Computed values

CuSb₂Xe₄F₂₀ (space group I4̄); r2SCAN+rVV10; magnetization M 0.04 μB/atom
TbOsGa₃ (space group Pm3̄m); r²SCAN; bulk resistivity at room temperature 46.0 μΩ-cm
chalcopyrite In₀.₅Ga₀.₅P (space group I4̄2d), P antisite on the Ga site, under the most favorable growth conditions for the defect; r2SCAN with HSE06 band edges; defect formation energy ΔHD,q (q = +2, EF = EV) -0.27 eV; defect formation energy ΔHD,q (q = +1, EF = EV) 0.79 eV; defect formation energy ΔHD,q (q = 0, EF = EV) 1.89 eV; defect formation energy ΔHD,q (q = -1, EF = EV) 3.81 eV; defect formation energy ΔHD,q (q = -2, EF = EV) 5.93 eV; defect formation energy ΔHD,q (q = -3, EF = EV) 8.72 eV
BiCo₂BP₂O₁₀ (space group P2₁/m); r2SCAN+U; Pugh's ratio B/G 2.01; longitudinal wave velocity 6.04 km s⁻¹; transverse sound velocity 3.31 km s⁻¹; average elastic wave velocity vm 3.69 km s⁻¹; Debye temperature (ΘD) 494 K; amorphous limit of the lattice thermal conductivity 1.4 W m⁻¹ K⁻¹
KBa₇Sc₄Nb₄O₂₄ (space group P4̄3m); GGA-PBEsol; volume per atom 13.7 Å3/atom
Y₈C₃S (space group R3̄m); r2SCAN+rVV10; occupation n_4d per Y atom 1.9; centre of gravity of the occupied Y 4d states with respect to the Fermi energy -1.95 eV; occupation n_2p per C atom 3.3; centre of gravity of the occupied C 2p states with respect to the Fermi energy -2.13 eV; occupation n_3p per S atom 4.5; centre of gravity of the occupied S 3p states with respect to the Fermi energy -5.28 eV
InCrF₄ (space group C2/m); r2SCAN+U+rVV10; in-plane me* 9.4 m_e; n-type DOS effective mass 6.9 m_e; effective density of states in the conduction band at room temperature 4.6e+20 per cm³; energy offset of the next same-spin conduction band 0.00 eV; energy separation to the opposite-spin conduction band minimum 0.64 eV; effective hole mass 0.60 m_e
CuBeGaSe3 (space group Cc); HSE; theoretical band gap Eg 2.10 eV